Calculated properties

## cubic ordered In<sub>0.75</sub>Ga<sub>0.25</sub>P (No. 221)
DFT-PBEsol results
volume of the conventional unit cell: 155.7 Å³
number of atoms in the cell: 8

## C14 Laves phase ScTc<sub>2</sub> (No. 194)
DFT (r2SCAN) results
volume of the conventional unit cell (Z = 4): 201.1 Å³

## orthorhombic PbIn<sub>2</sub>S<sub>4</sub> (No. 62)
r2SCAN+rVV10 results
volume of the conventional unit cell (Z = 4): 622.2 Å³
volume per atom: 22.22 Å³

## SnO2 (P3121)
MACE-MPA-0 (machine-learned potential) results
volume of the conventional unit cell: 174.2 Å³
number of formula units Z: 3
volume per atom: 19.35 Å³

## trigonal MgZn<sub>3</sub>O<sub>4</sub> (No. 156)
SevenNet-l3i5 (machine-learned potential) results
volume of the conventional unit cell: 98.88 Å³
number of formula units Z: 1

## orthorhombic CoPdB (No. 69)
DFT-PBEsol results
volume of the conventional unit cell (24 atoms): 243.2 Å³

## monoclinic dithallium tritelluride (Tl<sub>2</sub>Te<sub>3</sub>) (No. 9)
B3LYP results
remark: it relaxed far from the starting structure
volume of the conventional unit cell: 900.0 Å³
number of atoms in the cell: 20
volume per atom: 45.00 Å³

## cubic calcium hexafluorozirconate (No. 225)
PET-MAD-S 1.6 (machine-learned potential) results
volume of the conventional unit cell: 621.7 Å³
number of formula units Z: 4